orthorhombic Hf3Ti2NbN6 in #38, ε_[100] = +3%, uniaxial by PET-MAD-S 1.6 (machine-learned potential) => E_strain 13.74 meV/atom, longitudinal stress in uniaxial tension (+) or compression (−) 12.79 GPa
B2NP in Cm, -0.75% uniaxial strain along [010] by PBE+D3 => E_strain 0.913 meV/atom, longitudinal stress in uniaxial tension (+) or compression (−) -3.649 GPa
Lu2CdS4 thiospinel, +0.8% (001) biaxial strain by DFT (PBE) => E_strain 0.615 meV/atom, average in-plane stress (σxx + σyy)/2 (tensile > 0) 0.601 GPa
zinc-blende BN, -4.5% (001) biaxial strain by revTPSS => E_strain 73.02 meV/atom, average in-plane stress (σxx + σyy)/2 (tensile > 0) -46.61 GPa
rock-salt TaC in #225, ε_[001] = +2.4%, uniaxial by MACE-MPA-0 (machine-learned potential) => E_strain 12.09 meV/atom, longitudinal stress in uniaxial tension (+) or compression (−) 14.05 GPa
tetragonal RuO2 in #136, +1% (001) biaxial strain by MACE-MPA-0 (machine-learned potential) => E_strain 1.522 meV/atom, average in-plane stress (σxx + σyy)/2 (tensile > 0) 2.220 GPa
trigonal InAl2PAs2 in #156, ε_[1-100] = -2.25%, uniaxial by DFT (PBEsol) => E_strain 3.642 meV/atom, longitudinal stress in uniaxial tension (+) or compression (−) -2.148 GPa
zinc-blende ZnSe in F-43m, +2% biaxial strain in the (111) plane by LAK => E_strain 9.123 meV/atom, average in-plane stress (σxx + σyy)/2 (tensile > 0) 2.637 GPa
tetragonal WPt in #123, ε_[110] = -3%, uniaxial by EAM (force field) => E_strain -0.864 meV/atom, longitudinal stress in uniaxial tension (+) or compression (−) 0.707 GPa